Simulation summary

| compound | symmetry | theory | result |
|---|---|---|---|
| Al2O2BrCl | Pmm2 | r2SCAN | unit cell volume 97.20 Å³; number of formula units Z 1 |
| ordered chalcopyrite ZnSnP2 | - | CHGNet 0.3.0 (machine-learned potential) | volume of the unit cell (16 atoms) 371.3 Å³ |
| zincblende ZnS | - | rSCAN | unit cell volume 155.2 Å³; number of formula units Z 4; volume per atom 19.40 Å³ |
| perovskite NaMgF3 | Pnma | BLYP | unit cell volume 237.8 Å³; number of atoms in the cell 20; volume per atom 11.89 Å³ |